Calculated properties

compound	symmetry	method	result
cubic TlUS3	No. 221	r2SCAN+rVV10	distance between the nearest uranium and sulfur atoms 2.58 Å; distance between the nearest thallium and sulfur atoms 3.65 Å
hexagonal Sc6FeGe2	No. 189	DFT (r2SCAN)	distance between the nearest scandium and iron atoms 2.67 Å; distance between the nearest scandium and germanium atoms 2.81 Å